PBEsol predicts that La1 Nb1 Si1 [P4/nmm, tetragonal] has a Wulff-shape surface energy Σγ_hkl A_hkl/ΣA_hkl of 1.04 J/m², a Wulff area ratio A_{hkl}/A_total for the dominant form of 52.4 %, a flatness of the Wulff construction of 2.62, a degree of elongation of the equilibrium particle shape of 1, a Wulff shape sphericity Ψ of 0.80 and a formation energy of a 5-nanometer particle of -0.351 eV atom⁻¹. r2SCAN with HSE06 band edges predicts that a substitutional oxygen impurity at the phosphorus site in Ca5 P8 [C2/m, monoclinic] (4i site, fractional coordinates 0.28, 0, 0.74, growth regime where this defect forms most readily) has an E_f(q = +1, EF = E_VBM) of 0.25 eV and an E_f(q = -1, EF = E_VBM) of 2.89 eV. CHGNet 0.3.0 (machine-learned potential) gives CrNiO3 [R-3] an elastic tensor component C44 of 46.49 GPa, a polycrystalline Poisson's ratio ν (Hill average) of 0.359, a vL (polycrystal) of 5.866 km/s, a polycrystalline transverse sound velocity of 2.753 km/s and a θD from elastic constants of 428.9 K. HSE06 + spin-orbit coupling predicts that the interface of Si0.21875Ge0.78125 with Si0.90625Sn0.09375 (substrate: Si0.375Ge0.625(001)) has a calculated band gap of the first layer of 0.890 eV and a calculated band gap of the second layer of 0.776 eV. HSE06 gives Al1 Pt6 Y2 [C2/m, monoclinic] a calculated energy band gap of 0.0 eV. PBEsol predicts that Mg2 S3 Se1 Zn2 [P3m1, trigonal] has an a-axis length of 3.948 Å, a length of lattice vector c of 12.85 Å, a D_calc of 3.393 g/cm3 and an avg. NN distance rNN of 2.368 Å. r2SCAN+rVV10 gives Sr5Br8Cl2 [P4/n] (at 300 K) an ω at 50% κph accumulation (100 nm grains) of 32 cm^-1 and an ω at 90% κph accumulation (100 nm grains) of 105 cm^-1. r2SCAN predicts that the (001) surface of TbMoO4F [P21/c] (ending in O over F (out of OF), O (out of OF) and Mo, from the bulk band edges) (remark: 4f levels left out) has a surface ionisation energy of 9.0 eV. r2SCAN+U+rVV10 predicts that Br4 Cr1 Li1 [P2/m, monoclinic] (at a temperature of 300 K) has a single-grain lattice thermal conductivity κl (a axis, 100 nm grain) of 0.55 W/m·K, an intragranular κ_lat along the b axis (grain size 100 nm) of 4.3 W/m·K and an intragrain lattice thermal conductivity along c for a grain size of 100 nm of 1.7 W/m·K. r2SCAN gives As2 Ni2 Sr1 Y1 [P-3m1, trigonal] a plasma frequency of 3.37 eV, an rms band velocity at the Fermi level of 5.65 ×10⁵ m/s, a product of electrical resistivity ρ and carrier mean free path λ of 25.0 ×10⁻¹⁶ Ω m², a minimum plasma frequency of 0.40 eV, a largest intraband plasma frequency of 4.12 eV and a ρ × λ (best axis) of 16.8 ×10⁻¹⁶ Ω m². r2SCAN+rVV10 gives an orthorhombic Sr2Ta2O7(010)/hexagonal InN(11-20) junction a W_sep of 0.834 J/m², a smallest cross-interface atomic separation of 2.29 Å and an interface dipole of -0.853 eV. r2SCAN gives Cl18 Nb6 Sr1 Tl2 [R-3, rhombohedral] a convex hull distance ΔE_hull of 0.0 meV per atom, an E_coh of 4.18 eV atom⁻¹, a D_calc of 4.21 g/cm3 and a formation enthalpy with spin-orbit coupling of -1.653 eV atom⁻¹.